DFT results

With PBE, we obtain for InGaBi2 (P-4m2) a cell volume of 149.1 Å³ and a number of formula units Z of 1. With HSE06, we obtain for Zn3IrLa4 (P4/mmm, tetragonal) a cell volume of 205.9 Å³ and a number of formula units Z of 1. Calculations on Al4ZnAg3 (Pmn21, orthorhombic) with r2SCAN yield a cell volume of 259.0 Å³ and a number of formula units Z of 2. Calculations on AuLa2P2O (C2/m, monoclinic) with r2SCAN yield a cell volume of 508.3 Å³ and a number of formula units Z of 4.